Simulation summary

formula; functional; remark; result
film of ZrMo₂ (111) on ZrCl₂ (0001); r²SCAN+rVV10; this method failed a lab check: work of separation; work of separation per unit area 0.54 J/m^2
film of AlGaN₂ (110) [wurtzite (10-10)] on Cu₂O (111), coincidence cell 2; r²SCAN+rVV10; -; "work of separation per unit area 2.51 J/m^2; shortest nearest-neighbor distance across the interface 1.79 Å; interfacial dipole energy 0.0209 eV"
film of Cu (100) on hexagonal CuAlO₂ (101̄0); r²SCAN+rVV10; this method failed a lab check: work of separation; work of separation per unit area 1.07 J/m^2
Ca(111) on N-ended Ti3AlN(111) (antiperovskite structure); r²SCAN+rVV10; -; "interface separation energy 2.19 J/m^2; metal–substrate work of adhesion W_a (not exceeding 2σ_metal) 1.12 J/m^2; angle of contact 0 deg; interface distance d_int 1.71 Å"
Pm-3m NbIr3(100) on I41/amd YSi2(001); r²SCAN+rVV10; -; "work of separation per unit area 6.39 J/m^2; shortest nearest-neighbor distance across the interface 2.36 Å; V_CPD 0.590 eV"
Pb (111) on a TiO2-ended SrTiO₃ (001) (cubic perovskite structure) substrate; r²SCAN+rVV10; this method failed a lab check: a work of adhesion's change between two substrates; "interface separation energy 0.58 J/m^2; metal–substrate work of adhesion W_a (not exceeding 2σ_metal) 0.58 J/m^2; angle of contact 76 deg"
film of ZrN (100) on Ta₂N (101̄0); r²SCAN+rVV10; -; "work of separation per unit area 2.83 J/m^2; shortest nearest-neighbor distance across the interface 2.22 Å; V_CPD -2.15 eV"
CuPd(110) on Y2O3(110) (bixbyite structure); r²SCAN+rVV10; this method failed a lab check: a work of adhesion's change between two substrates; "interface separation energy 1.30 J/m^2; metal–substrate work of adhesion W_a (not exceeding 2σ_metal) 1.30 J/m^2; angle of contact 109 deg"
film of BaSe (100) on TlInS₂ (0001); r²SCAN+rVV10; -; "work of separation per unit area 0.247 J/m^2; shortest nearest-neighbor distance across the interface 3.52 Å; interfacial dipole energy -0.216 eV"
film of BaAg₂ (112) on body-centered cubic W (110); r²SCAN+rVV10; -; "work of separation per unit area 2.33 J/m^2; shortest nearest-neighbor distance across the interface 2.72 Å; V_CPD -2.18 eV"
P4/mmm SrNb4O6(001) on Fm-3m CaS(100); r²SCAN+rVV10; this method failed a lab check: work of separation; work of separation per unit area 1.54 J/m^2
film of Y₅Si₃ (101̄0) on BaSnO₃ (100); r²SCAN+rVV10; this method failed a lab check: work of separation; work of separation per unit area 3.73 J/m^2